Task: estimate the r2SCAN result for TaVN$_{2}$ (space group No. 25).
Answer: unit cell volume (Z = 1) 38.87 Å³ and volume per atom 9.718 Å³

Task: estimate the HSE06 result for AgAl$_{3}$Te$_{5}$ (space group No. 8).
Answer: unit cell volume (18 atoms) 577.3 Å³

Q: What does r2SCAN give for NbPd$_{5}$Zn$_{4}$ (space group No. 123)?
A: The unit cell volume (Z = 1) is 143.6 Å³.

Q: What does r2SCAN+D4 give for Cu$_{3}$AsS$_{4}$ (space group No. 215)?
A: The unit cell volume is 143.5 Å³ and the number of atoms in the cell is 8.